First-principles data

formula, space group, system, theory, remark, result
schafarzikite-type NiSb2O4, -, -, Boltzmann equation in r2SCAN+U, without scattering by spins, "ratio of maximum to minimum directional lattice thermal conductivity at room temperature from the Boltzmann transport equation with r2SCAN+U 1.43; lowest directional κL at room temperature (r2SCAN+U, phonon BTE) 2.87 W m-1 K-1; isotropically averaged lattice contribution to the thermal conductivity at room temperature (DFT+U, r2SCAN functional) 3.30 W m-1 K-1"
Pb3SnO6 (lead tin oxide), "R-3, #148", "As atom occupying a Sn lattice site (As_Sn), 1 in 4", HSE, doubtful: it includes the strain energy of another functional's geometry, substitutional energy 1.69 eV
SmMnO3, Pnma, -, r2SCAN+U, -, shortest Mn–O bond length 1.92 Å; shortest Sm–O bond length 2.32 Å
La2O2(O2), Immm, at 300 K, r²SCAN, -, median mean free path of heat-carrying phonons 24 nm; median vg of heat-carrying phonons 2.7 km s⁻¹; median lifetime of heat-carrying phonons 9.1 ps
Ba2SrCl6 (barium strontium chloride), "P-62m, #189", +3% shear strain between [1-100] and [0001], r2SCAN+D3(BJ)-ATM, -, lowest optical phonon frequency at Γ (imaginary shown as negative) 56.98 cm⁻¹; mean high-frequency relative permittivity 3.125; static refractive index n(0) averaged over directions 1.768
InIBr, C2, -, r2SCAN+rVV10, -, E_above_hull 41 meV per atom; atomization energy per atom 2.58 eV atom⁻¹; theoretical density 4.48 g/cc; E_form (SOC) -0.712 eV atom⁻¹
"a-In2O3-Ga2O3-SnO2 (33.3 mol% Ga2O3 and 9.5 mol% SnO2, balance In2O3)", -, -, r2SCAN+rVV10, a learned potential made the glass, mass per unit volume 6.46 g/cc
C15 CaNi2, "Fd-3m, #227", -, r²SCAN, -, elongation of the equilibrium crystal shape 1; flatness of the Wulff polyhedron 1; average surface energy of the equilibrium crystal shape 1.235 J/m^2; formation energy at a particle size of 5 nm 0.021 eV atom⁻¹; sphericity (Wulff construction) 0.98
GaAlO3 (gallium aluminum oxide), "Pna21, #33", "Ga self-interstitial (Ga_i), in the growth that favours it most", r2SCAN with HSE06 band edges, -, defect formation energy E^f for a mid-gap Fermi level 0.30 eV
Ca5V3O12(O2), "P63/m, #176", "(10-11)-oriented surface, terminated by half a layer of O over half a layer of Ca, 3 O (out of 4 O) and CaVO", r²SCAN, -, work function Φ 5.31 eV
Sr2Pb2HoCu3O8, "P21/c, #14", -, r²SCAN, -, bulk modulus 105 GPa
La5Os2O12 (lanthanum osmium oxide), "C2/m, #12", -, r²SCAN, -, "electron DOS mass mde 8.1 m0; effective density of states in the conduction band at room temperature 5.8e+20 cm^-3; energy of the next same-spin conduction band above the lowest conduction band 0.20 eV; hole eff. mass 7.0 m0; m*_DOS,h 5.6 m0; effective density of states in the valence band at room temperature 3.3e+20 cm^-3"